* Ga in Cmcm: PET-OMAD-S (machine-learned potential) unit cell volume 71.74 Å³, number of atoms in the cell 4
* NbSn in P63/mmc: r2SCAN meta-GGA unit cell volume (Z = 2) 92.40 Å³
* MnFePdNi5 in Pmm2: DFT (PBEsol) unit cell volume 90.70 Å³, number of atoms in the cell 8, volume per atom 11.34 Å³
* Ba2TiZrO6 in P4/mmm: DFT (PBEsol) unit cell volume 137.2 Å³, number of formula units Z 1
* arsenopyrite-type CoSb2: DFT (PBEsol) unit cell volume 245.6 Å³, number of formula units Z 4
* pyrite-type FeTe2 in Pa-3: r2SCAN meta-GGA unit cell volume 247.2 Å³, number of atoms in the cell 12
* NiSn(BO3)2 in R-3: r2SCAN meta-GGA unit cell volume (hexagonal axes) 282.9 Å³, number of atoms in the cell 30
* Cs2HgTe in Fm-3m: r2SCAN meta-GGA unit cell volume (16 atoms) 728.3 Å³
* KInCl3 in R3: WC unit cell volume (hexagonal axes) 931.6 Å³, number of atoms in the cell 30
* galena (PbS): DFT (PBEsol) unit cell volume 205.7 Å³, number of atoms in the cell 8, volume per atom 25.71 Å³
* SO2 in Aea2: r2SCAN+D4 unit cell volume (Z = 4) 209.3 Å³, volume per atom 17.44 Å³
* Mn2Co3Ga in P-3m1: r2SCAN meta-GGA unit cell volume 139.4 Å³, number of atoms in the cell 12
* YGe2 in P6/mmm: r2SCAN+D3(BJ)+SOC unit cell volume 63.43 Å³, number of atoms in the cell 3, volume per atom 21.14 Å³
* RbLiMgCl4 in I4mm: PET-OMat-S (machine-learned potential) unit cell volume 399.4 Å³, number of atoms in the cell 14
* Ta3Mn in P4/mmm: r2SCAN meta-GGA unit cell volume 64.62 Å³, number of formula units Z 1, volume per atom 16.15 Å³
* B2 HfPt in Pm-3m: DFT (PBE) unit cell volume (Z = 1) 37.08 Å³, volume per atom 18.54 Å³
* MoSSe in P3m1: GFN1-xTB (tight binding) (remark: doubtful: it relaxed to a cell whose proportions differ from the given one's by over 8%) unit cell volume (12 atoms) 227.5 Å³, volume per atom 18.96 Å³
* Au2GaTe3 in Cc: r2SCAN meta-GGA unit cell volume (Z = 4) 719.9 Å³
* Mg3La2YZn6In3 in F222: MACE-MPA-0 (machine-learned potential) unit cell volume 1343 Å³, number of formula units Z 4, volume per atom 22.38 Å³
* Y2MgInN in P4/mmm: r2SCAN meta-GGA unit cell volume 102.2 Å³, number of atoms in the cell 5
* Cu2MnSnSe4 in Fmm2: DFT (PBEsol) unit cell volume (32 atoms) 755.5 Å³
* Dy2GeI2 in P-3m1: r2SCAN+rVV10 unit cell volume 161.2 Å³, number of formula units Z 1
* ordered MoS1.5Te0.5 in Imm2: PBE+D3(BJ) unit cell volume (24 atoms) 459.9 Å³
* Ti4InSiN2 in P-6m2: PET-MAD-S 1.6 (machine-learned potential) unit cell volume (8 atoms) 107.0 Å³, volume per atom 13.38 Å³